Computed values

Task: estimate the PET-OMAD-S (machine-learned potential) result for Al3 As4 B1 (space group R3m).
Answer: unit cell volume (hexagonal axes) 494.5 Å³ and number of atoms in the cell 24

Q: What does N12 give for CaScPb6 (space group P4/mmm)?
A: The unit cell volume is 224.8 Å³, the number of atoms in the cell is 8 and the volume per atom is 28.10 Å³.